Calculated properties

Cd2WS4Br2 (Cm, monoclinic) by DFT-HSE06 -> theoretical minimum direct energy gap 2.15 eV
LiCo3O5 (Cmcm, orthorhombic) by r2SCAN+U -> theoretical minimum direct energy gap 1.50 eV
Cu4TiS4 (I-42m, tetragonal) by DFT-HSE06 -> theoretical minimum direct energy gap 2.74 eV
MgCN2 (I-4m2, tetragonal) by r2SCANh -> theoretical minimum direct energy gap 5.28 eV, calculated density 1.93 g/cm^3